DFT results

| compound | symmetry | method | result |
|---|---|---|---|
| RbTlUBr6 | P-31c | r²SCAN+U | cell volume (Z = 2) 770.2 Å³ |
| CaInO2I | C2/m, monoclinic | HSE | unit cell volume 415.6 Å³; number of atoms in the cell 20; volume per atom 20.78 Å³ |
| ZrPtSi | F-43m, cubic | rVV10 | unit cell volume (Z = 4) 235.0 Å³; volume per atom 19.58 Å³ |
| Ti2TcRu | P4/mmm | r²SCAN | volume of the conventional unit cell 175.2 Å³; number of formula units Z 3 |
| Li3CeY2S6 | C2/m, monoclinic | r²SCAN | unit cell volume 508.1 Å³; number of atoms in the cell 24; volume per atom 21.17 Å³ |
| Sn2AsTe | R-3m | r²SCAN+rVV10 | unit-cell volume (hexagonal axes, 12 atoms) 325.2 Å³ |
| AlB2-type TaB2 | - | LDA | volume of the conventional unit cell (Z = 1) 26.53 Å³; volume per atom 8.845 Å³ |
| ordered Mo0.4W0.6N | P-6m2, hexagonal | r²SCAN | cell volume V 101.7 Å³; number of atoms in the cell 10; volume per atom 10.17 Å³ |
| Sr3Ga2S6 | I4/mmm, tetragonal | SevenNet-0 (machine-learned potential) | volume of the unit cell 533.5 Å³; number of atoms in the cell 22; volume per atom 24.25 Å³ |
| Ba4Pu3O10 | I4/mmm, tetragonal | r²SCAN | unit-cell volume (34 atoms) 598.7 Å³ |
| GaB2As2Sb | Imm2, orthorhombic | PET-OMAD-S (machine-learned potential) | volume of the unit cell (Z = 2) 210.2 Å³ |
| In2GaAlP2As2 | Pm, monoclinic | GGA-PBE | unit-cell volume 199.2 Å³; number of formula units Z 1 |
| MnV2S6 | C2/m | rev-vdW-DF2 | unit cell volume (18 atoms) 302.6 Å³ |
| spinel ZnCr2O4 | - | MS2 | unit cell volume (56 atoms) 574.6 Å³ |
| Pd3Pt3Ag2 | P2/m, monoclinic | PET-OMAD-S (machine-learned potential) | cell volume V 120.9 Å³; number of atoms in the cell 8; volume per atom 15.11 Å³ |
| YPbAsI2 | P-6m2 | rVV10 | cell volume 223.4 Å³; number of formula units Z 1; volume per atom 44.68 Å³ |
| CsAuCd2 | R3m, rhombohedral | vdW-DF3-opt2 | unit cell volume (hexagonal axes, 12 atoms) 401.3 Å³ |
| ordered Mg0.5Zn0.5O | R-3m, rhombohedral | GGA-PBEsol | unit cell volume (hexagonal axes) 114.5 Å³; number of atoms in the cell 12 |
| Hf4NbW3C6 | P1, triclinic | r²SCAN | unit-cell volume (Z = 1) 179.1 Å³ |
| AlN | P63/mmc, hexagonal | BLYP | conventional cell volume 35.90 Å³; number of formula units Z 2 |
| Ru2TiSb | I4/mmm, tetragonal | r²SCAN+rVV10 | cell volume V 122.5 Å³; number of formula units Z 2 |
| ordered Ge0.5Si2.5N4 | R-3m, rhombohedral | MACE-MPA-0+D3(BJ) (machine-learned potential) | unit cell volume (hexagonal axes, 42 atoms) 360.1 Å³ |
| dolomite CaMg(CO3)2 | - | r²SCAN | volume of the unit cell (hexagonal axes) 319.2 Å³; number of atoms in the cell 30 |
| CsH2AsO4 | P21, monoclinic | GGA-PBE | cell volume 272.7 Å³; number of atoms in the cell 16; volume per atom 17.05 Å³ |